First-principles data

Nb$_2$IrPd$_2$ (space group Immm)
functional: r2SCAN meta-GGA
Nb–Pd nearest-neighbor distance: 2.77 Å
Nb–Ir nearest-neighbor distance: 2.82 Å

Fe$_9$Al$_2$Pt (space group P$\bar{3}$m1), on the lattice of Fe9Al2In
functional: DFT (PBEsol)
density of states N(E) averaged over approximately E$_F$ ± 0.4 eV: 0.989 states/eV per atom
spin polarization P close to the Fermi level: -21.81 %
Hill-averaged shear modulus G$_H$: 52.58 GPa
Hill Young's modulus E$_H$: 142.1 GPa
single-crystal elastic constant C11: 285.6 GPa
single-crystal elastic constant C12: 117.2 GPa